Calculated properties

PBE gives HfTi₄Al₂N₇ (hafnium titanium aluminum nitride) (space group R3m) a volume of the conventional unit cell (hexagonal axes) of 404.4 Å³ and a number of formula units Z of 3.

PBEsol gives Ti₆C₅O (space group P4/mmm) a volume of the conventional unit cell (Z = 1) of 118.0 Å³.

r2SCAN+D4 predicts that Ge₂AsTe₃I (space group R3̄m) has a volume of the conventional unit cell (hexagonal axes) of 1220 Å³, a number of formula units Z of 6 and a volume per atom of 29.05 Å³.

r2SCAN+rVV10 predicts that TlNb2PS10 (space group Pc) has a volume of the conventional unit cell (Z = 2) of 638.4 Å³.

r2SCAN gives ordered Mg₀.₂₅Hg₀.₅Zn₀.₂₅Se (space group I4̄2m) a volume of the conventional unit cell (16 atoms) of 431.2 Å³.

r2SCAN gives (H₃O)AsO₃ (space group P2₁) a volume of the conventional unit cell (16 atoms) of 202.1 Å³.

PBEsol gives V₃Cr₂Ru intermetallic (space group P4/mmm) a volume of the conventional unit cell of 73.82 Å³, a number of atoms in the cell of 6 and a volume per atom of 12.30 Å³.

r2SCAN predicts that Ta₅W₂Mo₂B₂ (tantalum tungsten molybdenum boride) (space group Cmmm) has a volume of the conventional unit cell (22 atoms) of 322.7 Å³ and a volume per atom of 14.67 Å³.

HSEsol predicts that Nb₃NiMo₄ intermetallic (space group P4/mmm) has a volume of the conventional unit cell (8 atoms) of 122.4 Å³ and a volume per atom of 15.30 Å³.

MEAM (force field) gives AlN (space group R3m) a volume of the conventional unit cell (hexagonal axes, Z = 15) of 312.4 Å³ and a volume per atom of 10.41 Å³.

r2SCAN+rVV10 gives Cs₂NaRhCl₆ (cesium sodium rhodium chloride) (space group Fm3̄m) a volume of the conventional unit cell of 1059 Å³, a number of formula units Z of 4 and a volume per atom of 26.48 Å³.

r2SCAN predicts that calcium polonide (space group Fm3̄m) has a volume of the conventional unit cell (Z = 4) of 279.6 Å³ and a volume per atom of 34.95 Å³.

r2SCAN+rVV10 predicts that CaBi₃Se₆ (calcium bismuth selenide) (space group P2₁/m) has a volume of the conventional unit cell of 567.2 Å³ and a number of formula units Z of 2.

PET-OMat-S (machine-learned potential) gives AlNbRu₆ intermetallic (space group P4/mmm) a volume of the conventional unit cell (8 atoms) of 115.3 Å³.

LDA gives KGaSi (space group P63/mmc) a volume of the conventional unit cell of 152.8 Å³ and a number of formula units Z of 2.

PET-MAD-S 1.6 (machine-learned potential) gives Sc₂GaN₃ (scandium gallium nitride) (space group C2/m) a volume of the conventional unit cell of 257.1 Å³ and a number of atoms in the cell of 24.

PBEsol+D3(BJ) predicts that rocksalt calcium oxide (space group Fm3̄m) has a volume of the conventional unit cell of 106.0 Å³ and a number of formula units Z of 4.

N12 predicts that Mg3La3CoPd2 (space group P-62m) has a volume of the conventional unit cell (Z = 1) of 205.7 Å³ and a volume per atom of 22.85 Å³.

r2SCAN+rVV10 predicts that Ge₅Si₃ (space group Pm) has a volume of the conventional unit cell of 171.8 Å³ and a number of formula units Z of 1.

LDA predicts that CsCl-type CaHg (space group Pm-3m) has a volume of the conventional unit cell (2 atoms) of 48.88 Å³.

r2SCAN predicts that CsPS3 (space group Immm) has a volume of the conventional unit cell (Z = 4) of 629.4 Å³ and a volume per atom of 31.47 Å³.

BEEF-vdW predicts that zircon-type cerium vanadate has a volume of the conventional unit cell of 366.0 Å³, a number of atoms in the cell of 24 and a volume per atom of 15.25 Å³.

HSE12 gives BaAg₄La intermetallic (space group F4̄3m) a volume of the conventional unit cell (24 atoms) of 609.1 Å³.

optB88-vdW predicts that TaAuCo intermetallic (space group P6₃/mmc) has a volume of the conventional unit cell of 92.06 Å³ and a number of formula units Z of 2.

r2SCAN gives Ni₃Pt₄Ga intermetallic (space group I4/mmm) a volume of the conventional unit cell (16 atoms) of 215.0 Å³ and a volume per atom of 13.44 Å³.

r2SCAN gives Ca(AsF₃)(AsF₆)₂ (space group P2₁2₁2₁) a volume of the conventional unit cell of 1138 Å³ and a number of atoms in the cell of 76.

PBEsol predicts that La₉Pd₄Pt₂ intermetallic (space group P1) has a volume of the conventional unit cell of 400.7 Å³, a number of formula units Z of 1 and a volume per atom of 26.72 Å³.

r2SCAN+SOC predicts that Y₆N₅F (space group C2/m) has a volume of the conventional unit cell of 352.7 Å³, a number of formula units Z of 2 and a volume per atom of 14.70 Å³.

PBE predicts that Cd₃SSe₂ (space group I4̄m2) has a volume of the conventional unit cell (12 atoms) of 341.4 Å³.

PET-OMAD-S (machine-learned potential) predicts that Ba₂GeSe₄ (space group P2₁/m) has a volume of the conventional unit cell (Z = 2) of 421.5 Å³.

r2SCAN gives Pd5ZnSe (space group P4/mmm) a volume of the conventional unit cell of 109.5 Å³ and a number of formula units Z of 1.

SevenNet-0 (machine-learned potential) predicts that TbNi₂P₂ (terbium nickel phosphide) (space group I4/mmm) has a volume of the conventional unit cell (10 atoms) of 141.5 Å³ and a volume per atom of 14.15 Å³.